First-principles data

Compound; Space group; Case; Functional; Result
Hf1 N1 Sb1 Zr1; #187; -; PBEsol; "lowest optical phonon at the zone centre (negative if imaginary) 74.16 cm⁻¹; resistivity from phonons at 300 K (in the basal plane) 25.89 μΩ cm; resistivity from phonons at 300 K (along c) 22.65 μΩ cm; electron-phonon coupling constant λ 0.449; electrons' mean free path at 300 K 6.856 nm"
ordered Hf0.5Ti0.5O2; #65; -; r²SCAN; "quadrupole coupling size (Ti) 22.4 MHz; highest NQR line (Ti) 4.80 MHz"
MgHgSe2; Pmn21; at 300 K; r2SCAN+rVV10; "cubic forces at classical thermal displacements percent of harmonic 26; four phonon percent of heat carrying phonons scattering 35; tunnelling percent of conductivity 9"
CaHfBr6; P-31m; -; HSE06; "calculated least direct gap 3.75 eV; calculated band gap with spin-orbit coupling 3.62 eV; calculated least direct gap with spin-orbit coupling 3.71 eV"